Crystal & Symmetry & Functional & Remark & Result \\
\hline
monoclinic Na1 O6 Sc1 Si2 & C2/c & DFT (PBEsol) & - & magnetic moment 0.00 μB per formula unit \\
AgCuNiO4 & P2/m & r2SCAN meta-GGA & the magnetic order is undecided & total spin moment 0.1 μB/formula unit \\
orthorhombic C3 N2 Si4 Zn1 & Cmc2_1 & r2SCAN meta-GGA & - & total magnetic moment 0.00 μB per formula unit \\
monoclinic Fe1 K1 Mn1 O4 & P2_1/m & r²SCAN+U & the magnetic order is undecided & total magnetic moment per formula unit 2.00 μB \\
tetragonal Fe1 Ru1 V2 & P4/mmm & DFT (PBE) & - & net moment 1.24 μB/formula unit \\
monoclinic Ag2 Bi2 O3 & P2_1/c & r²SCAN+rVV10 & - & magnetic moment 0.00 μB/formula unit \\
ThIr & Cmcm & r2SCAN meta-GGA & - & magnetic moment 0.00 μB/formula unit \\
BaCoPtO4 & P-1 & r²SCAN+U & the magnetic order is undecided & magnetic moment per formula unit 1.50 μB \\
triclinic F1 Gd1 O15 Zr7 & P1 & r2SCAN meta-GGA & the magnetic order is undecided & magnetic moment per formula unit 7.00 μB \\
tetragonal F4 Fe1 Li1 & I-4 & HISS & other calculations of this phase find no net moment & net moment 5.00 μB/formula unit \\
monoclinic C2 Gd6 O5 & C2/m & DFT (PBE) & - & net magnetic moment 14.00 μB per formula unit \\
orthorhombic Fe1 Sn2 Zr1 & Cmcm & r2SCAN meta-GGA & - & total magnetic moment per formula unit 0.00 μB \\